## P-3m1 TiTe2(0001) on Fm-3m Au(111)
r2SCAN+rVV10 results
work of separation (WoS): 0.890 J/m²
shortest nearest-neighbor distance across the interface: 2.76 Å
contact potential difference Φ(TiTe2) − Φ(Au): -0.239 eV

## Ti4BaO6 (Pmm2, orthorhombic)
r2SCAN+U results
c-axis hole mass m_h,c: 0.89 mₑ
hole effective mass along the b axis: 1.7 mₑ
hole effective mass along a: 2.5 mₑ

## InCu3O2 (R-3m), at 10 GPa
MACE-MPA-0 (machine-learned potential) results
remark: doubtful: it relaxed to a cell whose proportions differ from the given one's by over 8%
cell volume per atom: 14 Å³ per atom

## InAu8Sb2 (P-1, triclinic), antimony-121 Mössbauer spectra
r²SCAN results
Sb isomer shift relative to InSb: -2.37 mm/s
quadrupole coupling eQV_zz at the Sb site: 2.96 mm/s
electric field gradient (EFG) V_zz at antimony nuclei: -6.76 ×10²¹ V/m²
EFG asymmetry (Sb): 0.29

## B11 AgTi (P4/nmm, tetragonal), (100) surface, terminated by half a layer of AgTi, with AgTi beneath
r²SCAN results
workfunction: 3.6 eV

## PuAcCaO6 (P-31c, trigonal)
r²SCAN results
E_above_hull: 2 meV/atom
E_coh: 5.91 eV/atom
density: 6.84 g/cm3
E_form (SOC): -3.106 eV/atom

## Cu2TbSi2 (I4/mmm, tetragonal)
r²SCAN results
bulk modulus B: 126 GPa

## Zn4LiP11 (F-43m, cubic)
r²SCAN results
cell volume per atom: 18 Å³ per atom